DFT results

crystal & symmetry & case & functional & remark & result \\
\hline
Ruddlesden-Popper Ba$_2$SnO$_4$ & I4/mmm, no. 139 & V$_\text{Ba}^{0}$, Ba-rich growth conditions & r2SCAN meta-GGA & - & defect formation enthalpy ΔH$_f$ 9.08 eV \\
Hf$_2$TaNbSiGe & C2/c, no. 15 & - & DFT (PBEsol) & doubtful: it relaxed to a cell whose proportions differ from the given one's by over 8% & mean density of states in a window of roughly ±0.4 eV centred on E$_F$ 0.484 states/eV per atom; ω$_{max}$(Γ) of the simulation cell 363.3 cm⁻¹; E$_{mix}$ (ref. Hf$_2$TaNbGe$_2$ and Hf$_2$TaNbSi$_2$, both Immm) 0.33 meV/atom \\
Hf$_2$ZrZn$_3$ & P4/mmm, no. 123 & - & r2SCAN meta-GGA & - & imaginary dielectric function ε$_2$ (interband only) at 0.5 eV 45; imaginary dielectric function ε$_2$ (interband only) at 0.75 eV 37; imaginary dielectric function ε$_2$ (interband only) at 1 eV 30; imaginary dielectric function ε$_2$ (interband only) at 1.25 eV 24; imaginary dielectric function ε$_2$ (interband only) at 1.5 eV 28; imaginary dielectric function ε$_2$ (interband only) at 2 eV 27 \\
Zr$_3$Mo$_3$N$_4$ & R32, no. 155 & Hf$_\text{Zr}$, 1-in-12 replacement & DFT (PBEsol) & - & energy of substitution 0.11 eV \\
AgCu2TaSe4 & P-42m & - & r2SCAN meta-GGA & signs depend on the cell's orientation & frequency-doubling coefficient d$_{14}$ -6.01 pm/V \\
BaSn$_3$O$_4$ & P$\bar{6}$2c, no. 190 & temp. 600 K & r2SCAN meta-GGA & - & lattice contribution to the thermal conductivity along a within one grain of size 100 nm 0.75 W/(m K); phonon thermal conductivity in the b direction inside one 100 nm grain 0.75 W/(m K); phonon thermal conductivity in the c direction inside one 100 nm grain 2.8 W/(m K) \\
NaLiHgO$_2$ & P3m1, no. 156 & - & r2SCAN meta-GGA & - & energy above hull (E$_{hull}$) 165 meV/atom; cohesive energy E$_c$ 2.94 eV/atom; ρ 6.91 g/cc; ΔH$_f$ (incl. SOC) -1.181 eV/atom \\
NaInW$_2$O$_8$ & P2/c, no. 13 & temp. 300 K & r2SCAN meta-GGA & - & median speed of the phonons responsible for heat conduction along the easiest heat-flow direction 1.7 km s⁻¹; median lifetime of the phonons responsible for heat conduction along the easiest heat-flow direction 7.9 ps \\
Ni$_7$UO$_2$(BO$_4$)$_2$(BO$_3$)$_2$ & Pnnm, no. 58 & - & r²SCAN+U & - & C$_{44}$ 75.6 GPa; C$_{55}$ 98.5 GPa; C$_{66}$ 91.7 GPa \\
Cu$_2$ZnGeTe$_2$S$_2$ & C2, no. 5 & - & r2SCAN meta-GGA & - & minimum Cu–S interatomic distance 2.28 Å; minimum Ge–S interatomic distance 2.31 Å; minimum Zn–S interatomic distance 2.37 Å; minimum Cu–Te interatomic distance 2.57 Å \\
CeNi$_4$Cd & F$\bar{4}$3m, no. 216 & - & r2SCAN meta-GGA & - & ⟨q$_{Bader}$⟩(Ce) 1.32 e; ⟨q$_{Bader}$⟩(Ni) -0.36 e; ⟨q$_{Bader}$⟩(Cd) 0.11 e \\
SrV$_3$O$_7$ & Pmmn, no. 59 & - & r²SCAN+U & - & C$_{11}$ 184 GPa; C$_{12}$ 35.8 GPa; C$_{13}$ 23.2 GPa; C$_{22}$ 221 GPa; C$_{23}$ 41.2 GPa; C$_{33}$ 35.9 GPa \\
Hg$_4$Ti$_2$Te$_3$S & P$\bar{3}$m1, no. 164 & - & r2SCAN meta-GGA & - & V/N 26.9 A^3/atom \\
Rb-struvite (RbMgPO$_4$·6H$_2$O) & - & - & HSE06 hybrid DFT & - & calculated band-gap energy 6.68 eV \\
GeS$_2$ & Pca2$_1$, no. 29 & - & r²SCAN+rVV10 & - & net magnetic moment μ 0.00 μB per atom \\
Na$_2$AgPSe$_4$ & I$\bar{4}$, no. 82 & - & r²SCAN+rVV10 shifted to the HSE06 gap & - & ordinary-ray index of refraction at a wavelength of 589 nm 2.68; index of refraction along c at a wavelength of 589 nm 2.47 \\
CsTl2Sb2Cl9 & P-3m1 & - & r²SCAN+rVV10 shifted to the HSE06 gap & - & ordinary-ray index of refraction at a wavelength of 589 nm 2.28; index of refraction along c at a wavelength of 589 nm 2.29 \\
In$_{2}$Zn$_{2}$YLa & #164 & (11-20)-oriented surface, 4.6 Å thick film & vdW-DF3-opt2 & doubtful: it includes the strain energy of another functional's geometry & surface energy per unit area 1.17 J m-2 \\
Cu7Ge & Fm-3m & (100) surface, ending in Cu3Ge over 4 Cu & r2SCAN meta-GGA & - & vacuum work function 4.50 eV \\
MgGeP2 & I-42d & C on P's site & r²SCAN with HSE06 band edges & - & zero-phonon transition energy for electron capture by the q = 0 defect 1.75 eV; Franck–Condon relaxation energy on electron trapping by the 0 charge state 0.34 eV; average phonon energy ⟨ħω⟩ for electron trapping at a defect of charge 0 36 meV; lower-bound Huang-Rhys factor for capture of an electron by the defect with charge 0 9.4; classical barrier for nonradiative electron capture in the 0 charge state 1.49 eV; vertical emission energy for radiative electron capture by the 0 state 1.42 eV \\
Sr$_3$Ge$_2$O$_7$ & I4/mmm, no. 139 & - & r2SCAN meta-GGA & - & shear modulus G 95.7 GPa; E 237 GPa; Poisson ratio 0.24; ρ 5.93 g/cc; incompressibility K 152 GPa; universal anisotropy index (5G_V/G$_R$ + K$_V$/K$_R$ − 6) 0.11 \\
C$_{14}$H$_{10}$Cl$_3$NO$_4$ & C2, no. 5 & - & r²SCAN+rVV10 & - & mean Bader basin volume V$_{Bader}$ of C 9.4 Å^3; mean Bader basin volume V$_{Bader}$ of H 4.9 Å^3; mean Bader basin volume V$_{Bader}$ of O 16.2 Å^3; mean Bader basin volume V$_{Bader}$ of N 12.2 Å^3; mean Bader basin volume V$_{Bader}$ of Cl 30.6 Å^3 \\
chalcopyrite CuInS$_2$ & - & biaxially strained by +3% in the (001) plane, cell otherwise fixed & HSE06 hybrid DFT & - & frequency of the lowest Γ-point optical mode (negative values denote imaginary frequencies) 68.09 cm⁻¹ \\
SiC & P63mc & Al migration by the vacancy mechanism, 4H, on Si's site, paired with a vacancy of Si, charge -1, unpaired electrons: 2 & HSE06 hybrid DFT & - & E$_{mig}$ within the (0 0 1) plane 5.40 eV; highest transition state energy for dopant hopping 4.36 eV \\
LaSnGe & Cmcm, no. 63 & - & r2SCAN meta-GGA & - & V/N 27.5 A^3/atom \\
MgZr$_2$O$_5$ & Cmcm, no. 63 & temp. 600 K & r2SCAN meta-GGA & - & ω at 50% κ$_{ph}$ accumulation (100 nm grains) 84 cm⁻¹; ω at 90% κ$_{ph}$ accumulation (100 nm grains) 360 cm⁻¹ \\
Y$_2$SnF$_8$ & C2/m, no. 12 & - & r2SCAN meta-GGA & - & formation energy from the elements -3.86 eV/atom \\
Ti$_2$CrMo & P4/mmm, no. 123 & - & MACE-MPA-0 (machine-learned potential) & - & second-order elastic constant C$_{44}$ 10.92 GPa; VRH Poisson's ratio 0.413; longitudinal wave velocity of the polycrystalline aggregate 4.851 km s⁻¹; isotropic aggregate V$_S$ 1.863 km s⁻¹; elastic Debye temperature θ$_D$ 254.3 K \\
Gd$_2$SiO$_5$ & P2$_1$/c, no. 14 & - & r²SCAN+rVV10 & - & V/N 12.8 A^3/atom \\
TaOI$_2$Br & C2/m, no. 12 & - & HSE06+D3 & - & calculated band-gap energy 1.98 eV \\
WCl$_4$ & C2/m, no. 12 & - & HSEsol & - & μ$_{spin}$(W) 0.00 μ_B \\
C$_{20}$H$_{14}$F$_4$O$_4$ & P$\bar{1}$, no. 2 & - & r²SCAN+rVV10 & - & energy above hull (E$_{hull}$) 296 meV/atom; cohesive energy E$_c$ 5.17 eV/atom; ρ 1.64 g/cc \\